crystal	space group	method	mixing enthalpy with respect to Cmcm EuMg2Au and Cmcm EuMg2Ag [meV atom⁻¹]	ν_H	polycrystalline P-wave velocity [km s⁻¹]	S-wave velocity of the polycrystalline material [km s⁻¹]	Θ_D (elastic) [K]
Eu2Mg4AgAu	Amm2	r²SCAN	1.358	0.270	3.487	1.957	221.5